compound  method  remark  result
MgS0.4375Te0.5625/GaSb heterostructure (substrate: GaSb(110))  HSE06 + spin-orbit coupling  -  valence band discontinuity ΔEv (positive if higher in MgS0.4375Te0.5625) -1.770 eV; computed Eg(MgS0.4375Te0.5625) 2.817 eV; computed Eg(GaSb) 0.593 eV
β-AlIn0.25Ga0.75O3/β-Al0.75Ga1.25O3 heterostructure (substrate: β-Ga2O3(010))  a dielectric-dependent hybrid + spin-orbit coupling  this method failed a lab check: barrier for holes  valence band discontinuity ΔEv (positive if higher in β-AlIn0.25Ga0.75O3) -0.093 eV